First-principles data

ThMn2Si2 (space group I4/mmm), (001) surface
functional: DFT-r2SCAN
remark: on the Th side of (001), nearest to Th
final-state energy for H2 dissociation onto adjacent sites (r2SCAN): -1.14 eV